Formula  Space group  Theory  Result
Ca5CAs2  Pbam  r2SCAN+rVV10  density 2.99 g/cm3; energy above the convex hull of competing phases 50 meV/atom; E_coh 4.01 eV per atom
Ag2Zn2Ga  P4/mbm  r²SCAN  mean atoms-in-molecules (AIM) charge on Ag -0.30 e; mean atoms-in-molecules (AIM) charge on Zn 0.26 e; mean atoms-in-molecules (AIM) charge on Ga 0.08 e
Cs3RbK2H6  C2/m  r2SCAN+rVV10  ΔEf -0.28 eV per atom
Rh4CuAl3  R-3m  r²SCAN  ΔEf -0.92 eV per atom
RbInAsH  P6_3mc  MACE-MPA-0+D3(BJ) (machine-learned potential)  ΔEf -0.33 eV per atom
C2H10Br2N4OS2  P2/c  r2SCAN+rVV10  shear modulus μ 5.1 GPa; elastic modulus 13.8 GPa; Poisson's ratio ν 0.35; density 2.14 g/cm3; K 13.6 GPa; universal anisotropy 4.0
MgRuO4  P2/c  r²SCAN  46 component of the elastic stiffness tensor in Voigt notation -18.4 GPa
film of CdSe(110) (F-43m) on NbRuSb(110) (F-43m)  -  r2SCAN+rVV10  separation work 1.66 J/m2; smallest cross-interface atomic separation 2.56 Å; interfacial dipole 0.114 eV